P6/mmm TaB2(10-11) on P6/mmm HfB2(10-11) / r2SCAN+rVV10 / interfacial work of separation 5.58 J m⁻² / shortest nearest-neighbor distance across the interface 1.80 angstrom / contact potential difference (CPD) 0.17 eV